Task: estimate the r²SCAN result for orthorhombic perovskite yttrium scandate.
Answer: one-dimensional √⟨u²⟩ for O at 0 K 5.7 pm, one-dimensional √⟨u²⟩ for O at 300 K 8.3 pm, one-dimensional √⟨u²⟩ for Sc at 0 K 3.9 pm, one-dimensional √⟨u²⟩ for Sc at 300 K 6.2 pm, one-dimensional √⟨u²⟩ for Y at 0 K 3.7 pm and one-dimensional √⟨u²⟩ for Y at 300 K 7.2 pm

Q: What does r²SCAN give for Hf₂ON₂ (I4/mmm)?
A: The one-dimensional √⟨u²⟩ for N at 0 K is 5.1 pm, the one-dimensional √⟨u²⟩ for N at 300 K is 7.6 pm, the one-dimensional √⟨u²⟩ for O at 0 K is 6.5 pm, the one-dimensional √⟨u²⟩ for O at 300 K is 10.9 pm, the one-dimensional √⟨u²⟩ for Hf at 0 K is 2.7 pm and the one-dimensional √⟨u²⟩ for Hf at 300 K is 6.2 pm.